- F-43m CdS(110) on Amm2 KNbO3(010): r²SCAN+rVV10 work of separation 0.927 J/m², shortest distance across 2.56 Å, interface dipole 0.523 eV
- ScAlN2(010) [wurtzite (10-10)]/HfO2(001) (Pbca) junction: r²SCAN+rVV10 work of separation 2.29 J/m², shortest distance across 2.01 Å, interface dipole -2.09 eV
- B2CaO6Si (space group R-3, no. 148), holmium replacing calcium: r²SCAN with HSE06 band edges (remark: 4f levels left out) transition level above valence band (-2/-3) 7.40 eV, transition level below conduction band (-2/-3) 0.45 eV
- SeTe2Y3 (space group C2/m, no. 12): r²SCAN+rVV10 elastic constant (C46) 28.6 GPa